First-principles data

According to r2SCAN+rVV10, Rb3Ca2UTe6 (C2/m) has an electron effective mass along the a axis of 1.8 m₀, an electron m* (∥ b) of 8.7 m₀ and an electron effective mass perpendicular to the ab plane of 30 m₀. According to DFT-r2SCAN, Al4 As4 Cd1 S1 (R3m) has a volume of 23 Å³ per atom. According to HSE06+D3, MgAs2Te4 (R-3m) has a computed direct band gap of 0.88 eV, a mass density of 6.29 g/cm³ and a decomposition energy (negative if stable) of 56 meV/atom. At the r2SCAN+rVV10 level, the Cd(0001)/1L GeSe junction shows an unrelaxed W_sep of 0.540 J/m², an equilibrium interlayer distance deq of 3.19 Å, a WF of the contact of 3.90 eV and a ΔE_vac on adding the sheet of 0.160 eV. According to DFT-HSE06, Cl4 Cu2 Zn1 (P-42m) has a lowest Γ-point phonon frequency excluding acoustic modes (imaginary reported as negative) of 48.60 1/cm. According to DFT-r2SCAN, In1 La2 O2 (I4/mmm) has a mean Bader effective charge QB of La of 1.92 e, a mean Bader effective charge QB of In of -1.10 e and a mean Bader effective charge QB of O of -1.37 e. At the r2SCAN+rVV10 level, NbO2I (Pnma) shows a C11 of 41.7 GPa, a C12 of 19.8 GPa, a C13 of 9.0 GPa, a C22 of 192 GPa, a C23 of 30.9 GPa and a C33 of 157 GPa. At the HSE06+D3(BJ) level, Ge1 Sb1 Sc1 Se1 (P3m1) shows a volume of 28 Å³ per atom.